Calculated properties

[r2SCAN with HSE06 band edges] ordered AgGa0.5Al0.5O2 (P-3m1), Ag(Ga): E(0/−1) - E_VBM = 1.80 eV, E_CBM - E(0/−1) = 0.63 eV
[r2SCAN+rVV10 with HSE06 band edges] Sb2S3 (diantimony trisulfide) (C2/m), Al(Sb), site multiplicity 4, Wyckoff letter i, coordinates 0.25, 0, 0.68 (remark: further charges may be stable): E(0/−2) - E_VBM = 1.20 eV, E_CBM - E(0/−2) = 0.57 eV
[DFT-HSE06] hexagonal gallium mononitride, (Mg(Ga) + Sc(Ga)) complex: E(0/−1) - E_VBM = 0.13 eV, E_CBM - E(0/−1) = 3.06 eV
[DFT-HSE06] ordered Ba1.5Sr0.5ZnWO6 (R3m), Nb(W), on the 3a site, fractional coordinates 0, 0, 0.38: E(+1/−1) - E_VBM = 0.94 eV, E_CBM - E(+1/−1) = 3.55 eV
[DFT-HSE06] Sr2TeF2 (I4/mmm), Sr(i) (remark: further charges may be stable): E(+2/+1) - E_VBM = 1.97 eV, E_CBM - E(+2/+1) = 1.15 eV, E(+1/0) - E_VBM = 3.07 eV, E_CBM - E(+1/0) = 0.06 eV
[DD-RSH-CAM] scheelite-type potassium tetraoxotechnetate(VII), V(O) (remark: further charges may be stable): E(+2/+1) - E_VBM = 2.84 eV, E_CBM - E(+2/+1) = 4.27 eV, E(+1/0) - E_VBM = 4.24 eV, E_CBM - E(+1/0) = 2.88 eV
[DFT-HSE06] lithium niobite (LiNbO2), V(O): E(0/−1) - E_VBM = 1.74 eV, E_CBM - E(0/−1) = 0.67 eV, E(−1/−2) - E_VBM = 2.31 eV
[DFT-HSE06] PrOBr (praseodymium oxide bromide) (P4/nmm), H(i) (remark: 4f levels left out): E(+1/−1) - E_VBM = 3.63 eV, E_CBM - E(+1/−1) = 1.90 eV
[DFT-HSE06] Na2Te2O5 (sodium ditellurite) (C2/c), Sb(Te), 8f site at (0.19, 0.41, 0.45): E(+1/0) - E_VBM = 0.89 eV, E_CBM - E(+1/0) = 3.20 eV, E(0/−1) - E_VBM = 1.06 eV, E_CBM - E(0/−1) = 3.03 eV
[DFT-HSE06] Mg4Sb2O9 (P-3c1), F(O), 12g site at (0.03, 0.35, 0.91) (remark: further charges may be stable): E(+1/−1) - E_VBM = 3.83 eV, E_CBM - E(+1/−1) = 0.99 eV
[DD-RSH-CAM] Sr(OH)2 (Pnma), Cl on O's site: E(+1/−1) - E_VBM = 6.24 eV, E_CBM - E(+1/−1) = 2.31 eV
[r2SCAN with HSE06 band edges] ScAlO3 perovskite (Pnma), O vacancy, site 8d at 0.19 0.56 0.69: E(+2/+1) - E_VBM = 3.32 eV, E_CBM - E(+2/+1) = 3.25 eV, E(+1/0) - E_VBM = 3.92 eV, E_CBM - E(+1/0) = 2.66 eV, E(0/−1) - E_VBM = 5.87 eV, E_CBM - E(0/−1) = 0.70 eV
[DFT-r2SCAN] monoclinic zirconium(IV) oxide, (F(O) + V(Zr)) complex (remark: the host may rearrange around F_O–v_Zr(0); F_O–v_Zr can rearrange into a lower defect): E(0/−3) - E_VBM = 1.03 eV
[DFT-HSE06] ZnSiSb2 (I-42d), Sb on Si's site: E(+1/0) - E_VBM = 0.92 eV, E_CBM - E(+1/0) = 0.26 eV, E(0/−1) - E_VBM = 1.14 eV, E_CBM - E(0/−1) = 0.03 eV
[r2SCAN with HSE06 band edges] alpha-hafnium tungstate, V(O), on the 4a site, fractional coordinates 0.48, 0.48, 0.48 (remark: further charges may be stable): E(+2/+1) - E_VBM = 3.24 eV, E_CBM - E(+2/+1) = 2.20 eV
[DFT-HSE06] α-aluminum(III) oxide, (C(O) + Zr(Al)) complex (remark: C_O–Zr_Al(-2) is lower with its parts further apart; C_O–Zr_Al(-2) has rearranged away from the named sites; the host may rearrange around C_O–Zr_Al(-2)): E(−1/−2) - E_VBM = 7.45 eV, E_CBM - E(−1/−2) = 0.65 eV
[DFT-HSE06] ScInO3 (R-3), N(O) (remark: further charges may be stable): E(+3/0) - E_VBM = 1.69 eV, E_CBM - E(+3/0) = 3.19 eV, E(0/−1) - E_VBM = 2.33 eV, E_CBM - E(0/−1) = 2.54 eV
[DD-RSH-CAM] SrSiN2 (P21/c), Li on Sr's site (remark: further charges may be stable): E(0/−1) - E_VBM = 0.74 eV, E_CBM - E(0/−1) = 4.10 eV
[DFT-HSE06] Bi2O2(TeO3) (Aem2), Cl(O), 4c lattice site at (0.21, 0.25, 0.35) in reduced coordinates: E(+1/−1) - E_VBM = 2.89 eV, E_CBM - E(+1/−1) = 0.25 eV
[DD-RSH-CAM] CsMgH3 (R-3m), Cu(Mg), 6c lattice site at (0, 0, 0.38) in reduced coordinates (remark: further charges may be stable): E(+3/+2) - E_VBM = 0.76 eV, E_CBM - E(+3/+2) = 4.25 eV, E(+2/+1) - E_VBM = 1.80 eV, E_CBM - E(+2/+1) = 3.21 eV, E(+1/0) - E_VBM = 2.74 eV, E_CBM - E(+1/0) = 2.27 eV
[DD-RSH-CAM] BaSi7N10 (Pc), V(N), on the 2a site, fractional coordinates 0.22, 0.16, 0.34 (remark: further charges may be stable): E(+3/+1) - E_VBM = 1.29 eV, E_CBM - E(+3/+1) = 5.02 eV, E(+1/0) - E_VBM = 3.78 eV, E_CBM - E(+1/0) = 2.52 eV, E(0/−1) - E_VBM = 4.42 eV, E_CBM - E(0/−1) = 1.89 eV
[r2SCAN with HSE06 band edges] Li7NbO6 (R3), Li(i) (remark: further charges may be stable; The perfect crystal gains by a distortion that a defect or a carrier set off in another calculation, so it is probably unstable at 0 K, and these numbers are for the undistorted form): E(+1/0) - E_VBM = 4.03 eV, E_CBM - E(+1/0) = 1.33 eV
[DFT-HSE06] olivine-type Mg2GeSe4, Sb(Ge): E(+1/0) - E_VBM = 1.55 eV, E_CBM - E(+1/0) = 0.88 eV, E(0/−1) - E_VBM = 1.77 eV, E_CBM - E(0/−1) = 0.65 eV
[r2SCAN+rVV10 with HSE06 band edges] BPS4 (boron thiophosphate) (I222), V(B): E(+1/0) - E_VBM = 0.66 eV, E_CBM - E(+1/0) = 2.43 eV, E(0/−1) - E_VBM = 0.74 eV, E_CBM - E(0/−1) = 2.35 eV
[r2SCAN+rVV10 with HSE06 band edges] W3Te2Se4 (P-6m2), N(Se), 2g site at (0, 0, 0.41): E(0/−1) - E_VBM = 0.20 eV, E_CBM - E(0/−1) = 0.89 eV
[DD-RSH-CAM] CaMg2Bi2 (P-3m1), H(i): E(+1/−1) - E_VBM = 0.17 eV, E_CBM - E(+1/−1) = 1.03 eV
[DFT-HSE06] MgZnSe2 (P-4m2), interstitial Mg (remark: further charges may be stable): E(+2/0) - E_VBM = 2.34 eV, E_CBM - E(+2/0) = 0.60 eV
[r2SCAN with HSE06 band edges] Bi3In5S12 (C2/m), Sn(Bi), site multiplicity 4, Wyckoff letter i, coordinates 0.45, 0, 0.29: E(+1/−1) - E_VBM = 0.86 eV, E_CBM - E(+1/−1) = 1.24 eV
[DFT-HSE06] Ba(BF4)2 (C2/m), B vacancy: E(−2/−3) - E_VBM = 5.70 eV, E_CBM - E(−2/−3) = 4.92 eV
[DFT-HSE06] zinc-blende AlAs (F-43m), Si on Al's site next to Te on As's site: E(+2/0) - E_VBM = 1.30 eV, E_CBM - E(+2/0) = 0.79 eV
[DFT-HSE06] CsErZnSe3 (Cmcm), Zr(Er) (remark: 4f levels left out): E(+1/0) - E_VBM = 1.99 eV, E_CBM - E(+1/0) = 1.05 eV, E(0/−1) - E_VBM = 2.92 eV, E_CBM - E(0/−1) = 0.12 eV
[DD-RSH-CAM] GeSb2Te4 (GST-124) (R3m), Ge(Sb), on the 3a site, fractional coordinates 0, 0, 0.57: E(0/−1) - E_VBM = 0.00 eV, E_CBM - E(0/−1) = 0.34 eV